First-principles data

Crystal & Symmetry & Theory & Result \\
\hline
As2SeS2 & P21/c & r2SCAN+rVV10 & density 4.04 g/cm³; energy above competing phases 20 meV/atom; cohesive energy 3.15 eV/atom \\
Ba$_3$Y$_2$Cu$_2$PtO$_{10}$ & C2/m, monoclinic & DFT-r2SCAN & bulk modulus 117 GPa \\